First-principles data

compound, symmetry, theory, result, lab value
Sn2ZnF6, Immm, GLLB-SC, computed energy band gap 5.03 eV, -
Sn2SeS, Pmc21, r2SCAN meta-GGA, mh* along the heaviest direction 1.34 mₑ; energy separation to the next band at the valence band maximum 0.55 eV; minimum energy separation to the next conduction band for states near the CBM 0.60 eV; minimum splitting between the top two valence bands near the VBM 0.20 eV; average in-plane electron effective mass (r2SCAN) 0.17 mₑ, -
WMoC, I-4m2, PET-OMAD-S (machine-learned potential), bulk modulus K 286 GPa, -
cubic cadmium sulphide, F-43m, PBEsol on HSE06 bands with spin–orbit coupling, direction-averaged μe at 300 K 384.9 cm2/V·s; directionally averaged hole mobility at 300 K 29.43 cm2/V·s, "electron mobility 20 cm²/(V s) (sphalerite); CdS (wurtzite, P63mc): hole mobility 48 cm²/(V s)"
ZrTaC2, P-6m2, PW91, computed energy band gap 0.00 eV, -
PbTi2O5, Pmmn, r2SCAN meta-GGA, electron effective mass 1.65 mₑ, -
YC6, Pm-3m, DFT (PBEsol), frequency of the lowest Γ-point optical mode (negative values denote imaginary frequencies) -754.9 cm^-1, -
Ra3Mg2Hg, P-3m1, r2SCAN meta-GGA, calculated density 5.93 g/cm^3; energy relative to the most stable decomposition products 51 meV per atom; cohesive energy 1.52 eV/atom; total DOS at the Fermi energy 0.66 per eV per atom, -